First-principles data

formula	space group	theory	molar heat capacity C_p at 300 K using a machine-learning force field [J/(mol K)]	lab value
ThGeF8	Cm, monoclinic	PET-MAD, quasi-harmonic to first order, at constant pressure, on a structure that the potential relaxed and DFT didn't	208	-
MgIrZn2	I4/mmm	a learned potential, quasi-harmonic to first order, at constant pressure, on a structure that the potential relaxed and DFT didn't	95.6	-
HfWAl	Imma, orthorhombic	a learned potential, quasi-harmonic to first order, at constant pressure, on a structure that the potential relaxed and DFT didn't	69.9	-
BaAu4As12	Im-3, cubic	a learned potential, quasi-harmonic to first order, at constant pressure, on a structure that the potential relaxed and DFT didn't	413	-
Mg2Ir4CuSiB2	P4/mbm, tetragonal	a learned potential, quasi-harmonic to first order, at constant pressure, on a structure that the potential relaxed and DFT didn't	219	-
Cu8P	I4/mmm, tetragonal	a learned potential, quasi-harmonic to first order, at constant pressure, on a structure that the potential relaxed and DFT didn't	221.4	-
LaCo4B4	P42/n, tetragonal	a learned potential, quasi-harmonic to first order, at constant pressure, on a structure that the potential relaxed and DFT didn't	174.6	-
LaTc2BeSi2	P4/mmm, tetragonal	a learned potential, quasi-harmonic to first order, at constant pressure, on a structure that the potential relaxed and DFT didn't	127.8	-
VNiP	Pnma, orthorhombic	a learned potential, quasi-harmonic to first order, at constant pressure, on a structure that the potential relaxed and DFT didn't	65.7	-
HoPd2Ge	Pnma, orthorhombic	a learned potential, quasi-harmonic to first order, at constant pressure, on a structure that the potential relaxed and DFT didn't	98.0	-
Mg2Ir4PdSiB2	P4/mbm, tetragonal	a learned potential, quasi-harmonic to first order, at constant pressure, on a structure that the potential relaxed and DFT didn't	219	-
Ir5CuZn2B2	P4/mbm, tetragonal	a learned potential, quasi-harmonic to first order, at constant pressure, on a structure that the potential relaxed and DFT didn't	225	-
NaSr2Sn3	Cmcm, orthorhombic	PET-OMAD, quasi-harmonic to first order, at constant pressure, on a structure that the potential relaxed and DFT didn't	151.2	-
Zr5Sn3	P63/mcm	a learned potential, quasi-harmonic to first order, at constant pressure, on a structure that the potential relaxed and DFT didn't	192.0	-
Y3Ru	Pnma, orthorhombic	a learned potential, quasi-harmonic to first order, at constant pressure, on a structure that the potential relaxed and DFT didn't	97.6	-
YRhGa2	Cmcm	PET-OMAD, quasi-harmonic to first order, at constant pressure, on a structure that the potential relaxed and DFT didn't	97.6	-
Fe2O3	C2	a learned potential, quasi-harmonic to first order, at constant pressure, on a structure that the potential relaxed and DFT didn't	95.5	Fe2O3 (R-3c): heat capacity 104.6 J/(mol K) (298 K)
Zr3Si2	P4/mbm	a learned potential, quasi-harmonic to first order, at constant pressure, on a structure that the potential relaxed and DFT didn't	113.0	-
Li2FeAlO4	P2/m, monoclinic	PET-OMat, quasi-harmonic to first order, at constant pressure (on a structure that the potential relaxed and DFT didn't)	154.4	-
BaRu4Sb12	Im-3, cubic	a learned potential, quasi-harmonic to first order, at constant pressure, on a structure that the potential relaxed and DFT didn't	411	-
TlMo3Te3	P63/m, hexagonal	a learned potential, quasi-harmonic to first order, at constant pressure, on a structure that the potential relaxed and DFT didn't	170.1	-
CaPdAs	P-62m	PET-OMAD, quasi-harmonic to first order, at constant pressure (on a structure that the potential relaxed and DFT didn't)	73.5	-
Nb2SnB	P63/mmc, hexagonal	PET-OMAD, quasi-harmonic to first order, at constant pressure (on a structure that the potential relaxed and DFT didn't)	84.4	-
Zr5PdBi3	P63/mcm, hexagonal	a learned potential, quasi-harmonic to first order, at constant pressure, on a structure that the potential relaxed and DFT didn't	220.5	-